r2SCAN+rVV10 run on CoSi2 (110) [Fm-3m] on a CuI (11-20) [P6_3mc] substrate finished: shortest distance across = 2.40 Å, interface dipole = 0.301 eV
r2SCAN+rVV10 run on Ni3Sn4 (100) [C2/m] on a LaBO3 (100) [Pnma] substrate finished: shortest distance across = 1.93 Å
r2SCAN+rVV10 run on Cr2AlC (0001) [P6_3/mmc] on a SnO2 (101) [P4_2/mnm] substrate finished: shortest distance across = 1.83 Å, interface dipole = -1.15 eV
r2SCAN+rVV10 run on P3221 SiO2(01-11) on Fm-3m HfO2(110), fit 2 finished: shortest distance across = 1.61 Å
r2SCAN+rVV10 run on TaRu (101) [P4/mmm] on a BaCO3 (100) [Pnma] substrate finished: shortest distance across = 2.00 Å, interface dipole = 1.30 eV
r2SCAN+rVV10 run on La2BiO2 (101) [I4/mmm] on a BaO (100) [Fm-3m] substrate finished: shortest distance across = 2.33 Å, interface dipole = 1.48 eV
r2SCAN+rVV10 run on HfSiS (001) [P4/nmm] on an InGaSb2 (100) [P-4m2] [zincblende (110)] substrate finished: shortest distance across = 3.41 Å, interface dipole = 0.30 eV
r2SCAN+rVV10 run on I4/mmm MoSi2(101) on Fm-3m CrN(100) finished: shortest distance across = 1.81 Å, interface dipole = 1.05 eV